First-principles data

ThCl$_{2}$ (P6$_{3}$/mmc, no. 194)
functional: optB86b-vdW
cell volume (6 atoms): 161.5 Å³

Sc$_{2}$YN$_{3}$ (I4/mmm, no. 139)
functional: PW91
cell volume V: 152.6 Å³
number of atoms in the cell: 12
volume per atom: 12.72 Å³

InSc2AlN4 (P-4m2)
functional: GGA-PBEsol
unit cell volume (8 atoms): 108.2 Å³

Cu$_{2}$HfY$_{3}$ (P4/mmm, no. 123)
functional: optPBE-vdW
unit-cell volume (Z = 1): 137.7 Å³

TiVMo2 (F-43m)
functional: GGA-PBE
cell volume (Z = 4): 244.0 Å³
volume per atom: 15.25 Å³

ZrHf$_{3}$N$_{2}$ (Amm2, no. 38)
functional: PET-MAD-S 1.6 (machine-learned potential)
unit cell volume: 185.8 Å³
number of formula units Z: 2
volume per atom: 15.48 Å³

Pt$_{2}$Ni$_{3}$Co$_{3}$ (R3m, no. 160)
functional: r²SCAN
unit cell volume (hexagonal axes, Z = 3): 295.1 Å³
volume per atom: 12.30 Å³

GaNiO$_{3}$ (P-1, no. 2)
functional: r²SCAN
unit cell volume: 93.90 Å³
number of formula units Z: 2